Simulation summary

Q: What does DFT (r2SCAN) give for SrPd4P3 [P4/mmm]?
A: The net moment m per formula unit is 0.00 μ_B.

Task: estimate the r2SCANh result for GaTaMo2Te3 [P21/m].
Answer: net moment m per formula unit 0.00 μ_B

Task: estimate the DFT (r2SCAN) result for Ba2 Ge2 Ni1 [Pbcm, #57].
Answer: net moment m per formula unit 0.00 μ_B

Task: estimate the DFT (r2SCAN) result for Ba2LuGaSe5 [Cmc21].
Answer: net moment m per formula unit 0.00 μ_B